[r2SCAN with HSE06 band edges] barium tetragermanate-type BaSi4O9 (space group P321, trigonal), O-site F, Wyckoff position 6g (0.26, 0.74, 0.68): emission bandwidth at 300 K for hole capture by a center of charge -1 = 0.81 eV
[r2SCAN with HSE06 band edges] Cu4KAsS4 (space group P21, monoclinic), vacant S site, 2a position with (x, y, z) = (0.34, 0.44, 0.95) (remark: further charges may be stable): emission linewidth at 300 K for electron capture by the +1 charge state = 0.28 eV